Simulation summary

* C12H22Si2 (P21/c): r²SCAN+rVV10 bulk over shear modulus 1.75, longitudinal sound speed 3.82 km/s, transverse sound speed 2.18 km/s, mean sound speed 2.42 km/s, Debye temperature 342 K, minimum lattice thermal conductivity 1.0 W/(m K)